First-principles data

When hexagonal YPd₂ (space group P6/mmm) is calculated with r²SCAN, the ΔHf is -0.74 eV/atom.
We ran r²SCAN on orthorhombic Li₂MgH₄ (space group Pbam) and found that its Li–H nearest-neighbor distance is 1.89 Å and its Mg–H nearest-neighbor distance is 1.94 Å.
We ran optB88-vdW on orthorhombic TiIn (space group Pmma) and found that its ΔHf is -0.08 eV/atom.
We ran r2SCAN+rVV10 on Cu (100) covered by LaZn₅ (0001), lattice match 3 and found that its interface separation energy is 3.01 J m-2, its shortest interfacial contact distance is 2.33 Å and its work function of the film minus that of the substrate is 0.211 eV.
We ran PET-OMat-S (machine-learned potential) on cubic LuMn₆Se₈ (space group Fm3̄m) (remark: not the ground state) and found that its bulk modulus is 37 GPa.
When Pt3SSe5 (space group P31m) (+1.5% uniaxial strain along [11-20]) is calculated with DFT-LDA (remark: doubtful: it relaxed to a cell whose proportions differ from the given one's by over 8%), the V/N is 18.8 Å³/atom.
When tetragonal Zr₂Pt₂Ge (space group P4/mbm) is calculated with r²SCAN, the interband part of Im ε(ω) at a photon energy of 3 eV is 19 and the interband part of Im ε(ω) at a photon energy of 5 eV is 9.8.
When tetragonal Cr₄Zn (space group I4/m) is calculated with MACE-MPA-0 (machine-learned potential), the Hill shear modulus is 81.86 GPa, the isotropic Young's modulus in the Voigt–Reuss–Hill (VRH) scheme is 204.6 GPa, the elastic constant C11 is 238.5 GPa, the elastic constant C12 is 75.81 GPa, the elastic constant C13 is 85.65 GPa and the elastic constant C33 is 256.9 GPa.
When tetragonal AlGa₂ (space group I4/mmm) (in the InGa₂ lattice) is calculated with GGA-PBEsol, the density of electronic states g(E) within roughly 0.2 eV on either side of the Fermi level is 0.413 states/eV per atom, the elastic constant C11 is 29.32 GPa, the elastic constant C12 is 23.41 GPa, the elastic constant C13 is 20.76 GPa, the elastic constant C33 is 26.20 GPa and the elastic constant C44 is -25.33 GPa.
When rhombohedral ScCuTe₂ (space group R3̄m) is calculated with r²SCAN, the ΔHf is -0.76 eV/atom.
When cubic V₂RuGe (space group F4̄3m) is calculated with r²SCAN, the V/N is 13.6 Å³/atom.
When Sr-site Li (Li_Sr) in trigonal SrMg₂As₂ (space group P3̄m1) is calculated with r2SCAN+rVV10 with HSE06 band edges, the E(0/−1) - E_VBM is 0.05 eV and the E_CBM - E(0/−1) is 1.90 eV.
When trigonal Mg₂AlN₂ (space group P3̄m1) is calculated with r2SCAN+rVV10, the ΔHf is -0.94 eV/atom.
We ran r²SCAN on a (1 0 1̄)-oriented layered perovskite Ca₂Nb₂O₇ surface (space group P2₁) (outermost layer O, subsurface O and Ca, from the bulk band edges) and found that its surface ionization energy is 6.91 eV.
When hexagonal Hf₆IrTe₂ (space group P6̄2m) is calculated with r²SCAN, the number of 5p electrons per tellurium atom in filled states is 4.1 and the barycentre of the filled part of the Te 5p band referenced to the Fermi energy is -5.55 eV.
We ran r²SCAN on Rb2CoAgH6 (space group P-3m1) and found that its number of 1s electrons per hydrogen atom in filled states is 1.3 and its normalized first moment of the occupied H 1s projected density of states about the VBM is -3.09 eV.
We ran r2SCAN+U on CaCrP2O7 (space group P-1) and found that its specific heat c at T = 300 K is 0.688 J/(g K).
When Fm-3m CoSi2(111) on P63/mmc BN(0001) is calculated with r2SCAN+rVV10, the shortest interfacial contact distance is 3.46 Å and the interface dipole barrier is 0.487 eV.
We ran r2SCAN with HSE06 band edges on S-site Cl (Cl_S) in perovskite CaZrS₃ (4c site (0.46, 0.25, 0.63), most favorable growth conditions for this defect) and found that its formation energy with the Fermi level at midgap is -0.29 eV.
When TmTl (100) covered by NbAs (001), lattice match 3 is calculated with r2SCAN+rVV10, the shortest interfacial contact distance is 3.02 Å and the work function of the film minus that of the substrate is 0.893 eV.
When D019 ZrNi₃ is calculated with r²SCAN, the stiffness coefficient c11 is 297 GPa, the stiffness coefficient c12 is 128 GPa, the stiffness coefficient c13 is 127 GPa, the stiffness coefficient c33 is 338 GPa and the stiffness coefficient c44 is 63.4 GPa.
When monoclinic HfO₂ (101̄) covered by Rh (100) is calculated with r2SCAN+rVV10, the shortest interfacial contact distance is 2.02 Å and the interface dipole barrier is 0.724 eV.
When Na2CaP4O12 (space group P4/nbm) is calculated with r²SCAN, the electron DOS effective mass is 0.52 m_e, the NC (300 K) is 9.3e+18 cm⁻³, the energy separation between the two lowest conduction bands is 1.33 eV, the hole mass is 2.1 m_e, the m*_DOS,h is 1.9 m_e and the effective DOS Nv (T = 300 K) is 6.5e+19 cm⁻³.
We ran r²SCAN on tetragonal Pd₆InBi (space group P4/mmm) and found that its Fermi-level density of states is 0.16 per eV per atom.